| Formula | Space group | System | Functional | Cell parameter a [Å] | Lattice parameter c [Å] | Crystallographic density Dx [g/cm^3] | Average nearest-neighbor distance [Å] | Minimum first-shell distance around In [Å] | First-shell In bond distance (max.) [Å] |
|---|---|---|---|---|---|---|---|---|---|
| InGa4Al2Sb7 | R3m | -1.5% biaxial strain in the (0001) plane | r²SCAN | 4.326 | 75.87 | 5.267 | 2.659 | 2.742 | 2.821 |